According to r2SCAN+rVV10, RbCuF₃ (rubidium copper trifluoride) (space group P4/mbm, no. 127) has a volumetric mass density of 4.95 g/cc, an energy relative to competing phases of -48 meV per atom and an E_coh of 3.95 eV per atom.

At the DFT (r2SCAN) level, Li9Rh11Ga24 (space group C2/m) shows a magnetic moment per atom of 0.00 μB/atom.

According to DFT (r2SCAN), RbSrBi (space group R-3m) has a magnetic moment per atom of 0.00 μB/atom.

According to r2SCAN+rVV10, pyrochlore cadmium pyroantimonate has a volumetric mass density of 7.12 g/cc, an energy relative to competing phases of -56 meV per atom and an E_coh of 4.17 eV per atom.

According to r2SCAN+rVV10, Li3Ni2Mn3O8 (space group R-3m) has a volumetric mass density of 5.01 g/cc, an energy relative to competing phases of 79 meV per atom and an E_coh of 4.90 eV per atom.

At the DFT-PBEsol level, AlInP₂ (space group P4̄m2, no. 115) (uniaxially strained by +0.8% along [110]) shows a Voigt–Reuss–Hill shear modulus of 38.01 GPa, a polycrystalline Young's modulus (Hill) of 97.64 GPa, a strain energy of 0.317 meV per atom, a uniaxial stress (+ tensile, − compressive) of 0.569 GPa and a ν_H of 0.284.

According to DFT (r2SCAN), RbNa2Nb3O9 (space group P3c1) has a volumetric mass density of 4.81 g/cc, an energy relative to competing phases of 32 meV per atom and an E_coh of 5.89 eV per atom.

At the HSE (33% exact exchange) defect energies in mass action level, AlSb–GaSb alloy (30% GaSb) doped with Be to 10^20.35 cm⁻³, grown at 700 °C, anion share 0.6 and a hydrogen partial pressure of 10^−3 bar, with a post-growth anneal at 350 °C shows a common logarithm of the number of holes per cubic centimeter of 20.33, a compensating charge density (log10 of the value in cm⁻³) of 18.58 and a dopant supersaturation of 0.466 eV.